Simulation summary

At the DFT-PBEsol level, Mo2Si (I4/mcm, tetragonal) shows an atomic volume of 14.3 Å^3/atom.
According to DFT (r2SCAN), Mg2Co5SnB2 (P4/mbm) has an atomic volume of 11.4 Å^3/atom.
At the r2SCAN+rVV10 level, ZnTl2Se4 (I-4, tetragonal) shows an atomic volume of 27.6 Å^3/atom.
According to DFT (r2SCAN), Pt2SrSi2 (P4/nmm, tetragonal) has an atomic volume of 18.3 Å^3/atom.
At the r2SCAN+U level, CrCaSiO5 (C2/c, monoclinic) shows an atomic volume of 11.0 Å^3/atom.
According to DFT (LDA), BAl3P3As (Pmm2, orthorhombic) has an atomic volume of 18.2 Å^3/atom.
At the r2SCAN+rVV10 level, a random alloy of PbxSc1−xSe (x = 0.5) (Fm-3m, cubic) (remark: The cell didn't keep the structure that is given, since its atoms moved up to 2.3 Å from their sites and it was strained by 11%, so its values are those of a distorted form) shows an atomic volume of 26.6 Å^3/atom.
At the r2SCAN+U level, TcNi4Mg12LiO18 (P4/nmm, tetragonal) shows an atomic volume of 9.3 Å^3/atom.
At the DFT-PBEsol level, ordered In0.75Al0.25Sb0.375As0.625 (R3m, rhombohedral) (at 1 GPa) shows an atomic volume of 28.7 Å^3/atom.
At the r2SCAN+rVV10 level, CuRb3Cl5 (Ibam, orthorhombic) shows an atomic volume of 29.4 Å^3/atom.
At the DFT (r2SCAN) level, V4GeAsN2 (P-6m2, hexagonal) shows an atomic volume of 11.9 Å^3/atom.
According to DFT (r2SCAN), SnPt6Sb (Fm-3m, cubic) has an atomic volume of 16.5 Å^3/atom.